{"formula": "TaNb2Mo2W6", "sg": "Cm", "xc": "PBEsol", "unit-cell volume (Z = 2) [Å³]": 352.9, "volume per atom [Å³]": 16.04}
{"formula": "NaInGa2S4", "sg": "I4/m", "xc": "LDA", "unit-cell volume (16 atoms) [Å³]": 354.6}
{"formula": "WNbRuNi", "sg": "P-1", "xc": "r2SCAN", "cell volume [Å³]": 57.36, "number of formula units Z": 1, "volume per atom [Å³]": 14.34}
{"formula": "CoRhAs2", "sg": "P-3m1", "xc": "r2SCAN", "cell volume V (Z = 1) [Å³]": 58.94}
{"formula": "CuAsS2", "sg": "Pnma", "xc": "r²SCAN+rVV10", "unit-cell volume (16 atoms) [Å³]": 302.7, "volume per atom [Å³]": 18.92}
{"formula": "YAlN2", "sg": "P4/mmm", "xc": "PBE", "unit cell volume [Å³]": 49.00, "number of atoms in the cell": 4}
{"formula": "yttrium niobate (YNbO4)", "sg": "P21", "xc": "PBE", "volume of the unit cell (Z = 2) [Å³]": 147.0}
{"formula": "LiLa7Ta7IO32", "sg": "P1", "xc": "r²SCANh", "conventional cell volume (Z = 1) [Å³]": 649.9}
{"formula": "FeZrO4", "sg": "Pc", "xc": "r²SCAN+U", "unit-cell volume [Å³]": 129.5, "number of formula units Z": 2}
{"formula": "Li2NiO2", "sg": "Immm", "xc": "r2SCAN", "unit-cell volume [Å³]": 92.00, "number of atoms in the cell": 10, "volume per atom [Å³]": 9.200}
{"formula": "ZrSiC2", "sg": "R3m", "xc": "SevenNet-0 (machine-learned potential)", "unit cell volume (hexagonal axes, 12 atoms) [Å³]": 160.2}
{"formula": "titanium monoselenide (TiSe)", "sg": "P-6m2", "xc": "r2SCAN", "volume of the unit cell (Z = 1) [Å³]": 34.20}
{"formula": "Zn2Cd2SSeTe2", "sg": "P-4", "xc": "HSE06", "volume of the conventional unit cell [Å³]": 445.8, "number of formula units Z": 2}
{"formula": "2H-tungsten sulfoselenide", "sg": "P63mc", "xc": "r²SCAN+rVV10", "unit-cell volume (6 atoms) [Å³]": 117.5, "volume per atom [Å³]": 19.59}
{"formula": "Cs2InAlBr2Cl4", "sg": "I4/mmm", "xc": "SevenNet-0+D3(BJ) (machine-learned potential)", "volume of the conventional unit cell [Å³]": 648.1, "number of atoms in the cell": 20, "volume per atom [Å³]": 32.41}
{"formula": "PbHfO2S", "sg": "P4/mmm", "xc": "rev-vdW-DF2", "volume of the conventional unit cell [Å³]": 86.78, "number of atoms in the cell": 5, "volume per atom [Å³]": 17.36}
{"formula": "AuIn2", "sg": "Fm-3m", "xc": "PBE", "cell volume V (Z = 4) [Å³]": 293.4}
{"formula": "BaPa2O6", "sg": "P-3m1", "xc": "r²SCANh", "unit cell volume (9 atoms) [Å³]": 132.8}
{"formula": "ZnMnSb2", "sg": "P4/nmm", "xc": "PBEsol", "remark": "not the ground state", "cell volume (8 atoms) [Å³]": 164.2}
{"formula": "oP10-chromium tetraboride", "xc": "PET-OMat-S (machine-learned potential)", "volume of the unit cell [Å³]": 73.78, "number of formula units Z": 2}
{"formula": "Ge2V2O7", "sg": "C2/c", "xc": "r²SCAN+U", "unit cell volume [Å³]": 560.6, "number of formula units Z": 4, "volume per atom [Å³]": 12.74}
{"formula": "YSc2InN4", "sg": "P4/mmm", "xc": "PET-MAD-S 1.6 (machine-learned potential)", "conventional cell volume (8 atoms) [Å³]": 100.6}
{"formula": "RaAgAuGeS4", "sg": "C2", "xc": "r2SCAN", "unit-cell volume (16 atoms) [Å³]": 411.4}
{"formula": "LiAg2BiCl6", "sg": "R3", "xc": "PBEsol", "unit-cell volume (hexagonal axes, 30 atoms) [Å³]": 707.5, "volume per atom [Å³]": 23.58}
{"formula": "Rb5CuBiP", "sg": "R3m", "xc": "r2SCAN", "volume of the conventional unit cell (hexagonal axes) [Å³]": 897.0, "number of formula units Z": 3}
{"formula": "Sc4GaAs5", "sg": "Imm2", "xc": "PET-OMat-S (machine-learned potential)", "cell volume V [Å³]": 554.8, "number of atoms in the cell": 20}
{"formula": "Mg2AsH", "sg": "R-3m", "xc": "vdW-DF", "volume of the unit cell (hexagonal axes, Z = 3) [Å³]": 278.5, "volume per atom [Å³]": 23.21}
{"formula": "KLiAgVO4", "sg": "I-4", "xc": "MACE-MPA-0+D3(BJ) (machine-learned potential)", "cell volume (Z = 2) [Å³]": 221.1}
{"formula": "WNb3C2N2", "sg": "P3m1", "xc": "BEEF-vdW", "unit cell volume (8 atoms) [Å³]": 88.37, "volume per atom [Å³]": 11.05}
{"formula": "Li2CaMgP2O8", "sg": "P-3", "xc": "PBE", "unit-cell volume [Å³]": 149.7, "number of atoms in the cell": 14}
{"formula": "Mo2Ni21B7", "sg": "Fm-3m", "xc": "r2SCAN", "cell volume V [Å³]": 1139, "number of formula units Z": 4, "volume per atom [Å³]": 9.490}
{"formula": "WTi", "sg": "P21/m", "xc": "PBEsol", "unit cell volume (Z = 2) [Å³]": 62.92}